compound  space group  functional  result
Pd3Sc3Ge2Si  P-62m  r2SCAN  EFG V_zz (Si) -0.93 ×10²¹ V/m²; asymmetry parameter of the electric field gradient at Si 0.00
ScRhIn4Ga  P4/mmm  r2SCAN  EFG V_zz (In) 18.5 ×10²¹ V/m²; asymmetry parameter of the electric field gradient at In 0.61; In quadrupolar coupling constant C_Q (absolute value) 346 MHz; highest NQR transition frequency for In 55.9 MHz; EFG V_zz (Ga) 3.04 ×10²¹ V/m²; asymmetry parameter of the electric field gradient at Ga 0.00